Simulation summary

[PBEsol] AlHfNi₆ in P4/mmm, tetragonal: resistivity ρ at 300 K = 19 μΩ-cm
[r2SCAN] FeMn₃ in P6₃/mmc, hexagonal: electronic density of states near the Fermi level (within about 0.2 eV) = 1.207 states/eV per atom
[r2SCAN] BiGa₂Pd₉ in P4/mmm, tetragonal: Vzz(Ga) = -0.17 ×10²¹ V/m², Ga quadrupolar asymmetry parameter ηQ = 0.00, Ga NQCC (absolute value) = 0.714 MHz, maximum gallium nuclear quadrupole resonance (NQR) frequency = 0.357 MHz, Vzz(Bi) = 8.78 ×10²¹ V/m², Bi quadrupolar asymmetry parameter ηQ = 0.00
[r²SCAN+SOC] WTe2 in P-6m2, electrons (remark: The undoped crystal's own electrons and holes change the coefficient by 10 μV/K or more up to 10¹⁹ per cm³ at 900 K, and the second set's often at heavier doping and lower temperature too. Those values hang on the gap, and on giving electrons and holes the same relaxation time. r2SCAN usually makes a gap too narrow): S at carrier concentration 1e+18 cm⁻³ and T = 300 K = -580 μV/K, S at carrier concentration 1e+19 cm⁻³ and T = 300 K = -383 μV/K, S at carrier concentration 1e+20 cm⁻³ and T = 300 K = -197 μV/K, S at carrier concentration 1e+21 cm⁻³ and T = 300 K = -62 μV/K